Calculated properties

Formula; Symmetry; Functional; Re ε_r at 633 nm wavelength; Im(ε) at 633 nm
Hf2ZrSi; Cmcm; r2SCAN meta-GGA; -1.6; 23
YGaAl; C2/m; r2SCAN meta-GGA; 6.2; 19